Calculated properties

## Ge2 V1 in P6$_2$22, No. 180
DFT-r2SCAN results
V-projected ⟨ω$_{ph}$⟩: 229 cm-1
Ge-projected ⟨ω$_{ph}$⟩: 176 cm-1

## Ga2 O9 Y4 in P2$_1$/c, No. 14
DFT-r2SCAN results
Y-projected ⟨ω$_{ph}$⟩: 184 cm-1
Ga-projected ⟨ω$_{ph}$⟩: 261 cm-1
O-projected ⟨ω$_{ph}$⟩: 424 cm-1

## As1 Cd1 K1 in P4/nmm, No. 129
r2SCAN+rVV10 results
K-projected ⟨ω$_{ph}$⟩: 116 cm-1
Cd-projected ⟨ω$_{ph}$⟩: 93 cm-1
As-projected ⟨ω$_{ph}$⟩: 130 cm-1

## Ge3 Se2 Te1 in P3m1, No. 156
r2SCAN+rVV10 results
Ge-projected ⟨ω$_{ph}$⟩: 115 cm-1
Te-projected ⟨ω$_{ph}$⟩: 104 cm-1
Se-projected ⟨ω$_{ph}$⟩: 115 cm-1

## Br4 Cs1 Tl1 in P2$_1$2$_1$2$_1$, No. 19
r2SCAN+rVV10 results
Cs-projected ⟨ω$_{ph}$⟩: 47 cm-1
Tl-projected ⟨ω$_{ph}$⟩: 83 cm-1
Br-projected ⟨ω$_{ph}$⟩: 91 cm-1

## Cd2 O7 Sb2 in Fd$\bar{3}$m, No. 227
DFT-r2SCAN results
Cd-projected ⟨ω$_{ph}$⟩: 115 cm-1
Sb-projected ⟨ω$_{ph}$⟩: 250 cm-1
O-projected ⟨ω$_{ph}$⟩: 450 cm-1

## BaIn(BO3)F2 in P63/m
DFT-r2SCAN results
Ba-projected ⟨ω$_{ph}$⟩: 86 cm-1
In-projected ⟨ω$_{ph}$⟩: 170 cm-1
B-projected ⟨ω$_{ph}$⟩: 902 cm-1
O-projected ⟨ω$_{ph}$⟩: 497 cm-1
F-projected ⟨ω$_{ph}$⟩: 237 cm-1

## Ag3 Bi2 Cs1 K2 in R$\bar{3}$m, No. 166
r2SCAN+rVV10 results
Cs-projected ⟨ω$_{ph}$⟩: 53 cm-1
K-projected ⟨ω$_{ph}$⟩: 103 cm-1
Ag-projected ⟨ω$_{ph}$⟩: 79 cm-1
Bi-projected ⟨ω$_{ph}$⟩: 75 cm-1

## Li1 Mn1 O5 P1 in P$\bar{1}$, No. 2
r2SCAN+U results
Li-projected ⟨ω$_{ph}$⟩: 311 cm-1
Mn-projected ⟨ω$_{ph}$⟩: 343 cm-1
P-projected ⟨ω$_{ph}$⟩: 632 cm-1
O-projected ⟨ω$_{ph}$⟩: 515 cm-1

## Ba4 In2 Se5 Te2 in P4/mbm, No. 127
r2SCAN+rVV10 results
Ba-projected ⟨ω$_{ph}$⟩: 81 cm-1
In-projected ⟨ω$_{ph}$⟩: 125 cm-1
Te-projected ⟨ω$_{ph}$⟩: 92 cm-1
Se-projected ⟨ω$_{ph}$⟩: 121 cm-1

## As4 Ca3 in Fdd2, No. 43
r2SCAN+rVV10 results
Ca-projected ⟨ω$_{ph}$⟩: 169 cm-1
As-projected ⟨ω$_{ph}$⟩: 139 cm-1

## Br1 H2 Sc1 in R$\bar{3}$m, No. 166
r2SCAN+rVV10 results
Sc-projected ⟨ω$_{ph}$⟩: 232 cm-1
H-projected ⟨ω$_{ph}$⟩: 1021 cm-1
Br-projected ⟨ω$_{ph}$⟩: 136 cm-1

## Ba4Ir2O9 in P-3m1
DFT-r2SCAN results
phonon band center: 274 cm-1
θ$_D$ (from mean phonon frequency): 525 K
maximum phonon gap: 129 cm-1
zero-point energy: 50.9 meV/atom
c$_v$ at 298 K: 0.290 J g⁻¹ K⁻¹

## Al1 Fe1 O5 Ti1 in Cmc2$_1$, No. 36
r2SCAN+U results
Fe-projected ⟨ω$_{ph}$⟩: 260 cm-1
Al-projected ⟨ω$_{ph}$⟩: 393 cm-1
Ti-projected ⟨ω$_{ph}$⟩: 336 cm-1
O-projected ⟨ω$_{ph}$⟩: 463 cm-1

## Fe2 Rb1 Se3 in Cmcm, No. 63
r2SCAN+rVV10 results
Rb-projected ⟨ω$_{ph}$⟩: 63 cm-1
Fe-projected ⟨ω$_{ph}$⟩: 208 cm-1
Se-projected ⟨ω$_{ph}$⟩: 137 cm-1

## B2 Ni1 O6 Sr2 in C2/m, No. 12
r2SCAN+U results
Sr-projected ⟨ω$_{ph}$⟩: 143 cm-1
Ni-projected ⟨ω$_{ph}$⟩: 209 cm-1
B-projected ⟨ω$_{ph}$⟩: 897 cm-1
O-projected ⟨ω$_{ph}$⟩: 471 cm-1

## Br3 K2 Tl1 in Immm, No. 71
r2SCAN+rVV10 results
K-projected ⟨ω$_{ph}$⟩: 113 cm-1
Tl-projected ⟨ω$_{ph}$⟩: 43 cm-1
Br-projected ⟨ω$_{ph}$⟩: 75 cm-1

## Ag1 In1 O8 W2 in C2/c, No. 15
DFT-r2SCAN results
Ag-projected ⟨ω$_{ph}$⟩: 99 cm-1
In-projected ⟨ω$_{ph}$⟩: 165 cm-1
W-projected ⟨ω$_{ph}$⟩: 193 cm-1
O-projected ⟨ω$_{ph}$⟩: 464 cm-1

## Bi2 Ho1 I1 O4 in P4/mmm, No. 123
DFT-r2SCAN results
Ho-projected ⟨ω$_{ph}$⟩: 123 cm-1
Bi-projected ⟨ω$_{ph}$⟩: 113 cm-1
O-projected ⟨ω$_{ph}$⟩: 385 cm-1
I-projected ⟨ω$_{ph}$⟩: 73 cm-1

## K2LiVO4 in C2/m
DFT-r2SCAN results
K-projected ⟨ω$_{ph}$⟩: 126 cm-1
Li-projected ⟨ω$_{ph}$⟩: 419 cm-1
V-projected ⟨ω$_{ph}$⟩: 423 cm-1
O-projected ⟨ω$_{ph}$⟩: 399 cm-1

## Pt1 Se1 Sn1 in P2$_1$3, No. 198
DFT-r2SCAN results
Pt-projected ⟨ω$_{ph}$⟩: 126 cm-1
Sn-projected ⟨ω$_{ph}$⟩: 148 cm-1
Se-projected ⟨ω$_{ph}$⟩: 172 cm-1

## La2 O12 W3 in C2/c, No. 15
DFT-r2SCAN results
La-projected ⟨ω$_{ph}$⟩: 133 cm-1
W-projected ⟨ω$_{ph}$⟩: 194 cm-1
O-projected ⟨ω$_{ph}$⟩: 451 cm-1

## C5H12ClNO2 in P21
r2SCAN+rVV10 results
C-projected ⟨ω$_{ph}$⟩: 844 cm-1
H-projected ⟨ω$_{ph}$⟩: 1687 cm-1
O-projected ⟨ω$_{ph}$⟩: 488 cm-1
N-projected ⟨ω$_{ph}$⟩: 729 cm-1
Cl-projected ⟨ω$_{ph}$⟩: 126 cm-1

## In2Te2S in Imm2
r2SCAN+rVV10 results
In-projected ⟨ω$_{ph}$⟩: 116 cm-1
Te-projected ⟨ω$_{ph}$⟩: 104 cm-1
S-projected ⟨ω$_{ph}$⟩: 211 cm-1